Calculated properties

crystal & space group & method & remark & magnetic moment [μB/formula unit] \\
\hline
SrCaCoMoO$_{6}$ & #82 & r²SCAN & another spin order may be lower & 3.0 \\
NaSbSe2 & C2/c & HSEsol & - & 0.00 \\
NaFe$_{4}$P$_{12}$ & #204 & r²SCAN & - & 2.70 \\
LaPd$_{3}$S$_{4}$ & #223 & r²SCAN & - & 0.00 \\
Y$_{5}$RhSi$_{3}$ & #193 & r²SCAN & - & 0.00 \\
Ga$_{4}$SnO$_{8}$ & #12 & HSE06 & - & 0.00 \\
alpha-NaFeO2-type SrHfN$_{2}$ & - & HSE06 & - & 0.00 \\
PbAl$_{2}$O$_{4}$ & #40 & r²SCAN & - & 0.00 \\